| Formula | Symmetry | System | Theory | Remark | Result | observed |
|---|---|---|---|---|---|---|
| InP | - | negative charge carriers (e⁻) | HSE06+SOC | - | peak thermoelectric power factor per relaxation time at 900 K for a thermopower magnitude of 100 μV/K or more 5.8 ×10¹⁰ W/(m K² s) | - |
| Tutton salt Rb2Mn(SO4)2·6H2O | - | (10-2) surface plane, H termination above H and H | r²SCAN+U | - | depth of empty surface states below the conduction band minimum 0.11 eV; average surface stress (fxx + fyy)/2 (positive in tension) 0.4 N/m | - |
| rhombohedral KVCl6 | R-3 | - | r²SCAN+rVV10 | - | E_f -1.5 eV/atom | - |
| orthorhombic Ca3MgTe4 | Cmmm | - | r²SCAN+rVV10 | - | average QTAIM atomic volume of Ca 14.5 Å³; average QTAIM atomic volume of Mg 7.3 Å³; average QTAIM atomic volume of Te 48.3 Å³ | - |
| trigonal Ge5Si2C | P3m1 | +1.5% [11-20] uniaxial strain, lateral dimensions fixed | SevenNet-0 (machine-learned potential) | - | softest optical mode frequency at q = 0 (negative if unstable) 51.43 cm⁻¹ | - |
| monoclinic Ba3Fe2Ge4O14 | C2 | (100) surface plane, half a plane of BaFe2 termination above 2 O, from the bulk band edges | DFT-HSE06 | - | VBM depth below vacuum 5.1 eV | - |
| monoclinic Y6P5 | C2/m | - | DFT-r2SCAN | - | modulus of elasticity in shear 55.1 GPa; elastic modulus (E) 134 GPa; Poisson's ratio 0.21; crystallographic density Dx 4.24 g/cm3; modulus of hydrostatic compression 78.2 GPa; universal anisotropy factor AU 0.34 | - |
| cubic SiAs4Se8 | F-43m | Se vacancy (V_Se), crystallographic site 16e, x/a = 0.62, y/b = 0.62, z/c = 0.62 | r²SCAN+rVV10 with HSE06 band edges | further charges may be stable | ZPL position for hole capture by a center of charge +1 0.54 eV; dFC (hole capture, initial charge state +1) 0.66 eV; mean phonon energy Eph for capture of a hole by the +1 charge state 13 meV; Huang–Rhys factor S (lower bound, hole capture, q = +1) 49.5; crossing-point barrier for nonradiative multiphonon hole capture by the center in charge state +1 0.01 eV | - |
| tetragonal TbBi2O4Br | P4/mmm | Br vacancy (V_Br), under the most favorable growth conditions for the defect | r²SCAN with HSE06 band edges | - | midgap formation energy -0.54 eV | - |
| monoclinic CaMgSi2O6 | C2/c | - | DFT-r2SCAN | - | energy above the convex hull 80 meV atom⁻¹; cohesive energy Ec 6.13 eV/atom; crystallographic density Dx 2.88 g/cm3 | density = 3.277 g/cm³ (diopside, single crystal, 298 K, X-ray density) |
| tetragonal YRu4B4 | I4_1/acd | - | DFT-PBEsol | - | Drude plasma frequency in the a direction 2.4 eV; ωp (E ∥ c) 2.0 eV | - |
| tetragonal NiPt2Au | P4/mmm | - | DFT-r2SCAN | - | interband part of Im ε(ω) at a photon energy of 3 eV 11; interband part of Im ε(ω) at a photon energy of 5 eV 4.8 | - |